Simulation summary

r²SCAN gives Ce3Ni2Ga2 (space group Pbcm) an E above hull of 40 meV per atom, a crystal binding energy relative to isolated atoms of 4.35 eV/atom, a DOS at the Fermi level of 1.30 per eV per atom, a bare electronic specific heat coefficient γ of 21.35 mJ/(mol K²) and a ρ of 7.69 g/cm³.